Calculated properties

## Y$_{3}$Se$_{2}$ (Pnma)
r2SCAN results
unit cell volume: 491.8 Å³
number of formula units Z: 4

## Hf$_{2}$ZrTiO$_{8}$ (Pm)
MACE-MPA-0 (machine-learned potential) results
unit cell volume: 138.9 Å³
number of formula units Z: 1
volume per atom: 11.57 Å³

## ordered Si$_{0.5}$Ge$_{0.5}$ (C2/c)
r2SCAN+rVV10 results
unit cell volume: 339.3 Å³
number of atoms in the cell: 16
volume per atom: 21.20 Å³

## ZnIrBa2O6 (Fm-3m, no. 225)
MACE-MPA-0 (machine-learned potential) results
unit cell volume: 556.7 Å³
number of formula units Z: 4

## SrSnC (Immm)
r2SCAN results
unit cell volume: 1204 Å³
number of atoms in the cell: 48

## kesterite Cu2ZnSnSe4 (I-4)
rev-vdW-DF2 results
unit cell volume (Z = 2): 385.0 Å³

## Ni9Rh2Cu (P4/mmm)
r2SCAN results
unit cell volume (Z = 1): 135.2 Å³
volume per atom: 11.27 Å³

## CuAl2O3(OH) (Cm)
r2SCAN+D4 results
unit cell volume: 143.4 Å³
number of atoms in the cell: 16

## Na$_{2}$Sr$_{6}$Rh (Fm$\bar{3}$m)
r2SCAN results
unit cell volume: 1704 Å³
number of atoms in the cell: 36

## Mn(SeH)2 (Fdd2)
r2SCAN+rVV10 results
unit cell volume: 780.8 Å³
number of formula units Z: 8

## SnCdTe2 (R-3m)
PBE results
unit cell volume (hexagonal axes): 365.3 Å³
number of atoms in the cell: 12

## L10 FeNi (P4/mmm)
SevenNet-0 (machine-learned potential) results
unit cell volume: 22.60 Å³
number of formula units Z: 1
volume per atom: 11.30 Å³

## Pd8Ag (C2/m)
PET-MAD-S 1.6 (machine-learned potential) results
unit cell volume (18 atoms): 273.3 Å³

## Ti$_{6}$GaSi (Pm$\bar{3}$)
HISS results
unit cell volume (Z = 1): 126.2 Å³

## VNiGe (Pnma)
r2SCAN results
unit cell volume (Z = 4): 153.6 Å³

## Sr2CdC3N6 (C2/m)
r2SCAN results
unit cell volume: 378.3 Å³
number of formula units Z: 2
volume per atom: 15.76 Å³

## Ca$_{3}$HfCAs$_{2}$ (P$\bar{6}$m2)
PBE results
unit cell volume (7 atoms): 170.2 Å³
volume per atom: 24.32 Å³

## LiMnF$_{3}$ (R$\bar{3}$)
PET-OMat-S (machine-learned potential) results
unit cell volume (hexagonal axes): 351.6 Å³
number of formula units Z: 6

## PtS$_{2}$F$_{2}$ (C2/m)
r2SCAN+rVV10 results
unit cell volume: 186.8 Å³
number of formula units Z: 2
volume per atom: 18.68 Å³

## RbSrLaWO6 (F-43m)
PBE results
unit cell volume: 643.3 Å³
number of atoms in the cell: 40

## AgCd$_{2}$GaSe$_{2}$S$_{2}$ (Cm)
r2SCAN+rVV10 results
unit cell volume: 394.2 Å³
number of atoms in the cell: 16
volume per atom: 24.64 Å³

## D023 TiAl3 (I4/mmm)
PBEsol results
unit cell volume: 246.9 Å³
number of formula units Z: 4

## BaPd$_{2}$Sn$_{2}$ (C2/m)
r2SCAN results
unit cell volume: 253.5 Å³
number of formula units Z: 2

## WSeS (P6$_{3}$mc)
HSE06+D3 results
unit cell volume (6 atoms): 106.6 Å³

## AuSbSn$_{2}$ (P$\bar{3}$m1)
PBEsol results
unit cell volume (Z = 1): 103.6 Å³
volume per atom: 25.90 Å³

## Hg$_{3}$SiO$_{5}$ (P2$_{1}$/m)
r2SCAN+rVV10 results
unit cell volume (18 atoms): 258.7 Å³

## Ir$_{4}$Pt (Immm)
r2SCAN results
unit cell volume: 144.1 Å³
number of formula units Z: 2

## ZnBeS$_{2}$ (P4$_{1}$2$_{1}$2)
HSE06 results
unit cell volume (16 atoms): 282.9 Å³

## Y$_{3}$C (Immm)
rev-vdW-DF2 results
unit cell volume: 199.8 Å³
number of atoms in the cell: 8

## ZrSn$_{3}$S$_{8}$ (R$\bar{3}$m)
AM05 results
unit cell volume (hexagonal axes): 846.4 Å³
number of formula units Z: 3
volume per atom: 23.51 Å³

## HfSbTe$_{4}$ (C2/m)
r2SCAN+rVV10 results
unit cell volume: 383.0 Å³
number of formula units Z: 2
volume per atom: 31.92 Å³

## KNaBi$_{2}$O$_{4}$ (C2)
r2SCAN results
unit cell volume: 285.3 Å³
number of formula units Z: 2